Simulation summary

r²SCAN run on YHfTaO₆ (#15) finished: magnetic moment = 0.00 μB/formula unit
r2SCANh run on BiPdO₂Br (#107) finished: total magnetic moment per formula unit = 0.00 μB
r²SCAN run on BaLuAcHfO₆ (#146) finished: total spin moment per formula unit = 0.00 μB
r²SCAN run on Rb₄FeGe₂O₇ (#2) (remark: another spin order may be lower) finished: magnetic moment per formula unit = 4.00 μB
r²SCAN run on Cs₃NaSn₄ (#63) finished: net moment per formula unit = 0.00 μB
r2SCANh run on GaPa3N6 (Cmc21) finished: magnetic moment = 0.00 μB/formula unit
r²SCAN run on CsInVCl6 (P312) (remark: not the ground state) finished: total spin moment = 3.00 μB per formula unit
rSCAN run on SbCrN (#129) (remark: another spin order may be lower) finished: total magnetic moment per formula unit = 0.53 μB
r²SCAN run on VPt₃ (#221) (remark: doubtful) finished: total spin moment per formula unit = 1.32 μB
r2SCAN+rVV10 run on CsYHgO₃ (#63) finished: total spin moment = 0.00 μB per formula unit
r²SCAN run on BaAg6O8Cl (Fm-3m) finished: total magnetic moment per formula unit = 0.00 μB
r²SCAN run on Li₄Cu₃Ni₃Te₂O₁₆ (#8) (remark: the magnetic order is undecided) finished: net moment = 3.00 μB/formula unit
r²SCAN run on EuIn₂ (#194) finished: total magnetic moment = 7.03 μB per formula unit
r²SCAN run on BaZrSnO₅ (#8) finished: total magnetic moment = 0.00 μB/formula unit
r²SCAN run on Li₂BO₂F (#26) finished: magnetic moment = 0.00 μB per formula unit
PBE0 run on GeSb₂O₅ (#36) finished: total magnetic moment per formula unit = 0.00 μB